- Ge2Bi2Te5 (space group Cm, No. 8): PET-OMAD-S (machine-learned potential) volume of the unit cell 562.6 Å³, number of formula units Z 2, volume per atom 31.26 Å³
- CNBr3 (space group Pnma): r2SCAN+D4 volume of the unit cell (20 atoms) 556.6 Å³, volume per atom 27.83 Å³
- Cu3Pt4Co (space group P1, No. 1): MACE-MPA-0 (machine-learned potential) volume of the unit cell (Z = 1) 110.1 Å³, volume per atom 13.76 Å³
- MoWNb (space group P3m1, No. 156): PW91 volume of the unit cell 49.59 Å³, number of atoms in the cell 3
- TaNb2Si6 (space group C222): r2SCAN volume of the unit cell (Z = 2) 261.2 Å³, volume per atom 14.51 Å³
- In2SnC (space group P63/mmc): HISS volume of the unit cell 155.0 Å³, number of formula units Z 2
- Sn2Zr5HfGe (space group Amm2, No. 38): TM (remark: doubtful: the cell isn't fully relaxed) volume of the unit cell (18 atoms) 387.8 Å³
- GaAlO3 (space group R-3, No. 148): MACE-MPA-0 (machine-learned potential) volume of the unit cell (hexagonal axes, 30 atoms) 280.2 Å³
- Fe2WCSn (space group P4/mmm, No. 123): PBEsol volume of the unit cell (Z = 1) 63.29 Å³
- Cu3AgO2 (space group R-3m, No. 166): LDA volume of the unit cell (hexagonal axes, 18 atoms) 236.2 Å³, volume per atom 13.12 Å³
- chalcopyrite CuBSe2: PBEsol volume of the unit cell 264.6 Å³, number of atoms in the cell 16
- Cu9Cd3SnSb3S13 (space group R3c): HSE06 volume of the unit cell (hexagonal axes, 174 atoms) 3630 Å³, volume per atom 20.86 Å³
- MnTeF2 (space group R-3m, No. 166): r2SCAN+U+rVV10 volume of the unit cell (hexagonal axes) 246.4 Å³, number of formula units Z 3, volume per atom 20.53 Å³
- Co3Ag3Sn2 (space group Pmm2): PET-OMat-S (machine-learned potential) volume of the unit cell (8 atoms) 130.4 Å³
- ScFr3F6 (space group I4/m, No. 87): PET-MAD-S 1.6 (machine-learned potential) volume of the unit cell (Z = 2) 483.3 Å³, volume per atom 24.17 Å³
- InAgLi2 (space group F-43m, No. 216): PBEsol volume of the unit cell (Z = 4) 272.6 Å³